DFT results

- RhPSe [Pca2_1]: PBE D_calc 7.04 g/cm³, E_hull (compound itself excluded from the hull) -104 meV atom⁻¹, cohesive energy (E_coh) 4.61 eV/atom; vs measured: RhPSe (pyrite type, P213): density 7.26 g/cm³ (298 K, ordered, X-ray density)
- U2OsC3 [Immm]: r²SCAN D_calc 14.20 g/cm³, E_hull (compound itself excluded from the hull) 26 meV atom⁻¹, cohesive energy (E_coh) 7.21 eV/atom, electronic DOS g(EF) 0.48 per eV per atom
- intermetallic LiMg2Ga3 [P-3m1]: r²SCAN D_calc 4.00 g/cm³, E_hull (compound itself excluded from the hull) 139 meV atom⁻¹, cohesive energy (E_coh) 2.35 eV/atom, electronic DOS g(EF) 0.34 per eV per atom
- BaAuBi [P63/mmc]: r2SCAN+rVV10 D_calc 9.33 g/cm³, cohesive energy (E_coh) 3.78 eV/atom, electronic DOS g(EF) 0.04 per eV per atom
- cesium thallium fluoride (Cs2TlF5) [C2/m]: r²SCAN D_calc 5.62 g/cm³, E_hull (compound itself excluded from the hull) -20 meV atom⁻¹, cohesive energy (E_coh) 3.56 eV/atom
- technetium nitride (TcN) [P6_3mc], no spin: r²SCAN D_calc 8.43 g/cm³, cohesive energy (E_coh) 5.52 eV/atom, electronic DOS g(EF) 0.61 per eV per atom
- lithium strontium germanide (LiSr2Ge6) [Cm]: r²SCAN D_calc 4.77 g/cm³, cohesive energy (E_coh) 3.47 eV/atom, electronic DOS g(EF) 0.529 per eV per atom
- Cu2BaSiO4 [I4/mcm]: r²SCAN D_calc 4.57 g/cm³, cohesive energy (E_coh) 5.38 eV/atom
- cesium lithium gallium oxide (CsLi4GaO4) [C222_1]: PBE D_calc 3.81 g/cm³, E_hull (compound itself excluded from the hull) 51 meV atom⁻¹, cohesive energy (E_coh) 4.01 eV/atom
- intermetallic SrAuAl [P4/nmm]: r²SCAN D_calc 6.99 g/cm³, cohesive energy (E_coh) 3.60 eV/atom, electronic DOS g(EF) 0.523 per eV per atom
- potassium niobium vanadium oxide (KNbV2O8) [C2/m]: r2SCAN+rVV10 D_calc 3.16 g/cm³, E_hull (compound itself excluded from the hull) 11 meV atom⁻¹, cohesive energy (E_coh) 6.03 eV/atom
- rhenium oxide (ReO3) [P6/mmm]: PBE D_calc 6.59 g/cm³, E_hull (compound itself excluded from the hull) 70 meV atom⁻¹, cohesive energy (E_coh) 5.90 eV/atom, electronic DOS g(EF) 0.57 per eV per atom; vs measured: ReO3 (Pm-3m): density 7.43 g/cm³
- MoTiB2O8 [I-4m2]: r²SCAN D_calc 4.82 g/cm³, E_hull (compound itself excluded from the hull) 59 meV atom⁻¹, cohesive energy (E_coh) 6.31 eV/atom
- Bi2O2(SeO3) [Cmc21]: r²SCAN D_calc 7.83 g/cm³, cohesive energy (E_coh) 3.81 eV/atom
- potassium mercury carbide (K4HgC16) [P-3m1]: PBEsol D_calc 2.29 g/cm³, electronic DOS g(EF) 0.37 per eV per atom
- nickel phosphide (NiP) [Cmc2_1]: PBE D_calc 5.94 g/cm³, E_hull (compound itself excluded from the hull) 38 meV atom⁻¹, cohesive energy (E_coh) 4.55 eV/atom, electronic DOS g(EF) 0.44 per eV per atom
- Li6GdAg3 [C2/m]: r²SCAN D_calc 4.60 g/cm³, E_hull (compound itself excluded from the hull) 31 meV atom⁻¹, cohesive energy (E_coh) 2.32 eV/atom, electronic DOS g(EF) 0.40 per eV per atom
- BaN3F [P6_3/mmc]: r²SCAN D_calc 3.36 g/cm³, E_hull (compound itself excluded from the hull) 93 meV atom⁻¹, cohesive energy (E_coh) 4.83 eV/atom
- Ta3BSb [Cmcm], no spin: r2SCAN+rVV10 D_calc 13.34 g/cm³, cohesive energy (E_coh) 7.21 eV/atom, electronic DOS g(EF) 0.319 per eV per atom
- iron beryllium boride (Fe6BeB2) [I4/mcm]: r²SCAN D_calc 7.11 g/cm³, cohesive energy (E_coh) 5.11 eV/atom, electronic DOS g(EF) 0.451 per eV per atom
- BC2P [I-42d]: r²SCAN D_calc 3.39 g/cm³, E_hull (compound itself excluded from the hull) 131 meV atom⁻¹, cohesive energy (E_coh) 6.31 eV/atom
- sodium iron oxide (Na2Fe3O6) [P-1]: r2SCAN+U+rVV10 D_calc 4.11 g/cm³, E_hull (compound itself excluded from the hull) 47 meV atom⁻¹
- lithium calcium hafnium oxide (Li2CaHfO4) [I-4m2]: PBEsol D_calc 5.31 g/cm³
- BaEr2CoO5 [Immm]: r2SCAN+U D_calc 8.35 g/cm³, E_hull (compound itself excluded from the hull) 17 meV atom⁻¹
- Ba2TeF2 [I4/mmm]: r2SCAN+rVV10 D_calc 5.54 g/cm³, E_hull (compound itself excluded from the hull) -20 meV atom⁻¹, cohesive energy (E_coh) 5.14 eV/atom
- rubidium gold bromide (RbAu2Br7) [P1]: r2SCAN+rVV10 D_calc 5.53 g/cm³, cohesive energy (E_coh) 2.43 eV/atom
- Ac2K3Te4I [Cm]: r2SCAN+rVV10 D_calc 4.47 g/cm³, E_hull (compound itself excluded from the hull) 69 meV atom⁻¹, cohesive energy (E_coh) 3.87 eV/atom, electronic DOS g(EF) 0.00 per eV per atom
- lutetium rhodium boride (LuRh4B4) [P4_2/nmc]: r²SCAN D_calc 10.14 g/cm³, E_hull (compound itself excluded from the hull) 21 meV atom⁻¹, cohesive energy (E_coh) 6.27 eV/atom, electronic DOS g(EF) 0.44 per eV per atom
- K5V3F20 [P21/c]: r2SCAN+rVV10 D_calc 3.13 g/cm³, E_hull (compound itself excluded from the hull) 27 meV atom⁻¹, cohesive energy (E_coh) 4.40 eV/atom
- cesium manganese fluoride (Cs3Mn2F9) [C2]: r2SCAN+U+rVV10 D_calc 4.67 g/cm³, E_hull (compound itself excluded from the hull) 41 meV atom⁻¹
- Mg2P2Se6 [R-3]: r2SCAN+rVV10 D_calc 4.06 g/cm³, E_hull (compound itself excluded from the hull) -94 meV atom⁻¹, cohesive energy (E_coh) 3.42 eV/atom
- potassium nickel arsenide (KNi4As3) [P4/mmm]: r²SCAN D_calc 5.94 g/cm³, E_hull (compound itself excluded from the hull) 22 meV atom⁻¹, cohesive energy (E_coh) 3.87 eV/atom, electronic DOS g(EF) 0.62 per eV per atom